Computed values

According to hybrid DFT (HSE06), Bi2MnCrO6 (P1) has a magnitude of the largest Mn magnetic moment within atomic spheres of 3.33 Bohr magnetons and a magnitude of the largest Cr magnetic moment within atomic spheres of 2.45 Bohr magnetons.